Computed values

FrAgF5 (C2/m), (100) surface plane, 4.4 Å slab by HISS => D(E) averaged from about 0.2 eV below to about 0.2 eV above EF 0.059 states/eV per atom